Simulation summary

Crystal & Case & Functional & Remark & DFT-r2SCAN reaction barrier for NH$_3$ dissociation starting from the free molecule and clean surface [eV] \\
\hline
eta2-CuAl & (31$\bar{3}$) surface & r2SCAN & on (31−3), with the saddle 0.13 eV below the gas & 0.00 \\